Simulation summary

WHfTiS6 (No. 149) by PBEsol+SOC (remark: another spin order may be lower) → magnetic moment per formula unit 0.97 μB
MnFePdNi5 (P4/mmm) by DFT-PBEsol (remark: another spin order may be lower) → magnetic moment per formula unit 9.77 μB
half-Heusler MnNiSb (F-43m) by optB88-vdW → magnetic moment per formula unit 4.00 μB
La2NiMnO6 (No. 225) by DFT-r2SCAN → magnetic moment per formula unit 5.0 μB
Co2B (No. 140) by DFT-PBEsol → magnetic moment per formula unit 1.75 μB
LaCoSi (No. 129) by DFT-r2SCAN → magnetic moment per formula unit 0.37 μB
FeInAl2 (No. 139) by DFT-PBEsol → magnetic moment per formula unit 0.43 μB
NiFeHfTi2Mo17S39 (No. 1) by DFT-r2SCAN (remark: the magnetic order is undecided) → magnetic moment per formula unit 4.63 μB
CsLiHg2Br6 (No. 1) by r2SCAN+rVV10 → magnetic moment per formula unit 0.00 μB
Cr4HfVC4 (C2/m) by DFT-PBE (remark: another spin order may be lower) → magnetic moment per formula unit 0.69 μB
Mg6HfO8 (No. 225) by DFT-r2SCAN → magnetic moment per formula unit 0.00 μB
cubic Heusler Ni2MnGa by DFT-r2SCAN → magnetic moment per formula unit 4.68 μB
Ag2MnZrS4 (No. 6) by r2SCAN+rVV10 → magnetic moment per formula unit 0.00 μB
Ni2ZrRuCl12 (No. 13) by r2SCAN+U+rVV10 (remark: the magnetic order is undecided) → magnetic moment per formula unit 2.00 μB
Zr10NiSnSb4 (No. 97) by DFT-r2SCAN → magnetic moment per formula unit 0.00 μB
Nb5C4O2 (P-3m1) by DFT-r2SCAN → magnetic moment per formula unit 0.00 μB
Fe2Co2Ni (No. 12) by DFT-r2SCAN (remark: another spin order may be lower) → magnetic moment per formula unit 9.96 μB
SrVCoP2 (No. 119) by PBEsol+SOC → magnetic moment per formula unit 0.44 μB
CdNi(CN)2 (P31m) by r2SCAN+rVV10 → magnetic moment per formula unit 0.00 μB
ZrTe5 (No. 63) by r2SCAN+rVV10 → magnetic moment per formula unit 0.00 μB
Sr2LaBiO6 (No. 14) by r2SCAN+rVV10 → magnetic moment per formula unit 0.00 μB
KCoBr2F (No. 11) by r2SCAN+U+rVV10 → magnetic moment per formula unit 0.00 μB
CoNi5 (No. 10) by DFT-PBEsol (remark: another spin order may be lower) → magnetic moment per formula unit 4.72 μB
Mg2ZnTeO6 (Pna21) by r2SCAN+rVV10 → magnetic moment per formula unit 0.00 μB
Mo5SiAs2 (I4/mcm) by DFT-r2SCAN → magnetic moment per formula unit 0.00 μB
K2PdF5 (P4/mmm) by r2SCAN+rVV10 → magnetic moment per formula unit 0.00 μB
AgGaSe2 (No. 115) by r2SCAN+rVV10 → magnetic moment per formula unit 0.00 μB
KCrCl2 (C2/m) by r2SCAN+rVV10 → magnetic moment per formula unit 0.00 μB
Mn2BiAs (P-6m2) by DFT-PBEsol → magnetic moment per formula unit 5.83 μB
K3Zn2HF6 (No. 139) by DFT-r2SCAN → magnetic moment per formula unit 0.00 μB
Ba3Mg4Sn4 (Immm) by DFT-r2SCAN → magnetic moment per formula unit 0.00 μB
KSr2Bi6 (No. 63) by DFT-r2SCAN → magnetic moment per formula unit 0.00 μB